Simulation summary

Y-Rh-Zn-In compound Y2Rh5Zn2In (space group P4/mbm) / r²SCAN / permittivity at 633 nm (ε1): -5.5 / permittivity at 633 nm (ε2): 17
Sr-Au compound Sr7Au3 (space group P63mc) / r²SCAN / states at Fermi level with spin-orbit coupling: 0.73 per eV per atom
CaAsP (space group Pm), at 600 K / r²SCAN / lattice thermal conductivity (a): 1.4 W/(m K) / lattice thermal conductivity (b): 3.6 W/(m K) / lattice thermal conductivity (c): 1.3 W/(m K)
CsRbCuBr4 (cesium rubidium copper bromide) (space group P21/m) / r²SCAN+rVV10 / hole mass (along b): 0.44 m_e / hole mass (along [101]): 12 m_e
Ca-Mg-Ag-Au compound CaMgAg2Au3 (space group C2) / GGA-PBEsol / energy of formation: -0.5 eV/atom
LaTh3Cr8Si8 (space group P4/mmm), double counting: fixed, bands: r2scan, kelvin: 600 / r²SCAN+DMFT at 600 K with a fixed double counting / magnetic ions' share of the states at the poorer edge of the gap by DMFT, taken as 0 if there is no gap or a wide band sets it: 0.00 %
Au2In2SnSb (gold indium tin antimonide) (space group R3m) / PET-OMat-S (machine-learned potential) / bulk modulus: 62 GPa
C6H12O4·H2O (space group C2) / HSE / calculated band gap: 7.4 eV
MgHfGe3O9 (space group P-1) / r²SCAN / energy of formation: -2.3 eV/atom
C12H24B2F8GdNa5O21 (space group R32) / r²SCAN+rVV10 / electron density of states mass: 15 m_e / effective density of conduction states at 300 K: 1.4e+21 per cm³ / distance to the next conduction band of its spin: 0.08 eV / distance to the conduction bottom of the other spin: 0.48 eV / hole mass: 32 m_e / hole density of states mass: 16 m_e
Sc-Co-Ni-In compound Sc5CoNi2In2 (space group P4/mbm) / r²SCAN / largest spin moment within a sphere: 1.28 μB / mean spin splitting in the top 1 eV of filled states: 0.022 eV / mean spin splitting in the bottom 1 eV of empty states: 0.015 eV / largest spin polarisation of a current: 0.0 % / best other order less best altermagnet: 2.3 meV per magnetic atom
Ti3AlN (space group Pm-3m) / r²SCAN / plasma frequency: 2.11 eV / rms Fermi velocity: 1.77 ×10⁵ m/s / resistivity times mean free path: 21.0 ×10⁻¹⁶ Ω m²